Calculations on SrPd2Ga3 [Cmcm] with r2SCAN meta-GGA yield a width of hyperbolic range of 0.00 eV and a mean interband ε2 from 800 to 2500 nm of 30. With r2SCAN+rVV10, we obtain for C16H16ClNO2S2 [Pc] an electron density of states mass of 7.4 m_e, an effective density of conduction states at 300 K of 5e+20 per cm³, a distance to the next conduction band of 0.00 eV, a hole mass of 20 m_e, a hole density of states mass of 13 m_e and an effective density of valence states at 300 K of 1.2e+21 per cm³. With GW (G₀W₀@r2SCAN), we obtain for cubic RhSrRbF₆ [F4̄3m] a calculated band gap of 6.21 eV. With WC, we obtain for trigonal Al₂GaP₂As [P3m1] (at 2 GPa) a calculated band gap of 1.24 eV.